Y3Ni4Ga7 (Immm, No. 71)
functional: DFT-r2SCAN
total magnetic moment per formula unit: 0.00 μB

VP2O7 (P21)
functional: r²SCAN+U
remark: the magnetic order is undecided
total magnetic moment per formula unit: 1.0 μB

MnCoNiSn (P4/nmm, No. 129)
functional: DFT-r2SCAN
magnetic moment per formula unit: 5.3 μB

Mn2HgSn (Pmmm, No. 47)
functional: DFT-PBE
total spin moment per formula unit: 0.00 μB

LiMn(PO4)2 (P-1)
functional: r²SCAN+U
magnetic moment: 0.00 μB/formula unit

Cd3ZnS4 (I-42m, No. 121)
functional: HSE06+D3
total spin moment: 0.00 μB per formula unit

FeNbTe3 (P21/m)
functional: r²SCAN+rVV10
total spin moment per formula unit: 0.00 μB

FeTaF6 (Fm-3m, No. 225)
functional: mBEEF
remark: another spin order may be lower
magnetic moment per formula unit: 3.00 μB

Ba3Sr4Hf6V2Sb2O17 (I4/mmm)
functional: DFT-r2SCAN
total spin moment per formula unit: 0.00 μB

Bi2FeAlO6 (P4/mmm, No. 123)
functional: DFT (LDA)
remark: another spin order may be lower
magnetic moment: 1.77 μB per formula unit

Fe3GeO4 (I-42m)
functional: OFR2
remark: not the ground state
magnetic moment: 12.0 μB per formula unit

lithium manganese phosphate (Cmcm, No. 63)
functional: DFT-r2SCAN
total magnetic moment per formula unit: 0.00 μB

Sc2CoGeSi (C2/m, No. 12)
functional: DFT-r2SCAN
remark: the magnetic order is undecided
net moment: 0.00 μB/formula unit

NbAlB (Cmcm, No. 63)
functional: DFT-PBE
magnetic moment: 0.00 μB/formula unit

ReAl2Si (P42nm)
functional: r²SCAN+rVV10
total spin moment: 0.00 μB/formula unit

CrBO3 (C2/m)
functional: DFT-PBE
total magnetic moment: 0.00 μB per formula unit

KPdCrF6 (P4/nmm, No. 129)
functional: r²SCAN+U
remark: the magnetic order is undecided
total magnetic moment per formula unit: 5.00 μB

YNi9Zn2 (R-3m)
functional: DFT-r2SCAN
total magnetic moment: 3.61 μB per formula unit

Lu3CuO6 (P-1)
functional: r²SCAN+U
net moment per formula unit: 0.00 μB

La2Co3RuGe4 (P-4m2)
functional: DFT-r2SCAN
magnetic moment per formula unit: 0.00 μB

K2NaInSb2 (Ibam, No. 72)
functional: r²SCAN+rVV10
total magnetic moment per formula unit: 0.00 μB

neptunium dihydride (Fm-3m, No. 225)
functional: DFT-r2SCAN
total magnetic moment: 0.00 μB per formula unit

Fe3Ge (Fm-3m, No. 225)
functional: BEEF-vdW
magnetic moment: 5.94 μB/formula unit

Sb4SeS2 (R-3m, No. 166)
functional: r²SCAN+D4
magnetic moment per formula unit: 0.00 μB